Calculated properties

Q: What does r²SCAN give for tetragonal Ca4Ni3In16 (space group #123)?
A: The elastic modulus c11 is 96.8 GPa, the elastic modulus c12 is 44.2 GPa, the elastic modulus c13 is 34.3 GPa, the elastic modulus c33 is 98.8 GPa, the elastic modulus c44 is 24.8 GPa and the elastic modulus c66 is 36.9 GPa.

Task: estimate the r2SCAN+rVV10 result for monoclinic AuBrF6 (space group #4).
Answer: elastic modulus c46 3.1 GPa

Q: What does r2SCAN+rVV10 give for orthorhombic Cs2Hg3S4 (space group #72)?
A: The elastic modulus c11 is 41.5 GPa, the elastic modulus c12 is 22.6 GPa, the elastic modulus c13 is 18.4 GPa, the elastic modulus c22 is 43.3 GPa, the elastic modulus c23 is 20.6 GPa and the elastic modulus c33 is 43.5 GPa.

Q: What does r²SCAN give for monoclinic Zr2V4Al3N3 (space group #15)?
A: The elastic modulus c46 is 2.0 GPa.

Task: estimate the r2SCAN+rVV10 result for monoclinic BaP (space group #12).
Answer: elastic modulus c11 95.8 GPa, elastic modulus c12 14.7 GPa, elastic modulus c13 31.2 GPa, elastic modulus c22 72.2 GPa, elastic modulus c23 21.4 GPa and elastic modulus c33 61.5 GPa

Task: estimate the r²SCAN result for Y2Pd4GaSn3 (space group P-4m2).
Answer: elastic modulus c11 137 GPa, elastic modulus c12 79.9 GPa, elastic modulus c13 105 GPa, elastic modulus c33 149 GPa, elastic modulus c44 24.8 GPa and elastic modulus c66 24.1 GPa

Task: estimate the r2SCAN+rVV10 result for monoclinic AgMgGaTe3 (space group #8).
Answer: elastic modulus c46 -4.8 GPa

Task: estimate the r²SCAN result for tetragonal HfCuSiAs (space group #129).
Answer: elastic modulus c11 264 GPa, elastic modulus c12 85.2 GPa, elastic modulus c13 89.4 GPa, elastic modulus c33 187 GPa, elastic modulus c44 78.7 GPa and elastic modulus c66 106 GPa